1. SnPtS$_{4}$ [P2/m]: rev-vdW-DF2 unit-cell volume 124.5 Å³, number of formula units Z 1
2. baghdadite (Ca$_{3}$ZrSi$_{2}$O$_{9}$): r2SCAN+D3 unit-cell volume (Z = 4) 774.0 Å³
3. NaCu$_{4}$S$_{4}$ [P$\bar{3}$m1]: r2SCAN unit-cell volume (Z = 1) 155.3 Å³
4. ZnSnF6 [R-3]: PBE0 unit-cell volume (hexagonal axes, Z = 3) 348.5 Å³, volume per atom 14.52 Å³
5. SrFe$_{2}$C$_{2}$ [I4/mmm]: PBEsol unit-cell volume 124.0 Å³, number of formula units Z 2
6. Zr2WGe2 [P4/mbm]: HSE06 unit-cell volume (10 atoms) 176.0 Å³, volume per atom 17.60 Å³
7. Pt$_{3}$PdCo$_{2}$Si$_{6}$ [Pmm2]: HISS unit-cell volume 155.0 Å³, number of atoms in the cell 12
8. K2AuCoO4 [Pm]: r2SCAN unit-cell volume 146.3 Å³, number of atoms in the cell 8, volume per atom 18.28 Å³